DFT results

Crystal	Symmetry	Functional	Volume of the conventional unit cell [Å³]	Number of formula units Z
Ba3CaTe4	Cmmm, #65	PBEsol+D3(BJ)	602.0	2